rhombohedral HfSeTe (R3m) | DFT-LDA | unit-cell volume (hexagonal axes) 232.7 Å³ | number of formula units Z 3 | volume per atom 25.86 Å³
cubic perovskite SrFeO₃ | CHGNet 0.3.0 (machine-learned potential) | conventional cell volume 60.00 Å³ | number of atoms in the cell 5 | volume per atom 12.00 Å³
Heusler LiPd2Ge (Fm-3m) | PET-MAD-S 1.6 (machine-learned potential) | volume of the conventional unit cell (16 atoms) 219.0 Å³ | volume per atom 13.69 Å³
monoclinic Nb₆As₂S₇ (Cm) | r2SCAN meta-GGA | unit-cell volume (Z = 2) 543.6 Å³